Computed values

| Formula | Symmetry | Method | Result |
|---|---|---|---|
| Mn$_{3}$GeN | I4/mcm, tetragonal | r²SCAN | EFG tensor eigenvalue V$_{zz}$ for Ge -0.26 ×10²¹ V/m²; asymmetry parameter η of the Ge EFG tensor 0.00; abs(C$_{Q}$) for Ge 1.24 MHz; Ge NQR frequency ν$_{NQR}$ (highest line) 0.206 MHz; EFG tensor eigenvalue V$_{zz}$ for N 0.24 ×10²¹ V/m²; asymmetry parameter η of the N EFG tensor 0.00 |
| K$_{4}$IBr$_{3}$ | Pm$\bar{3}$m, cubic | r2SCAN + spin-orbit coupling | r2SCAN band gap with spin-orbit coupling 4.70 eV |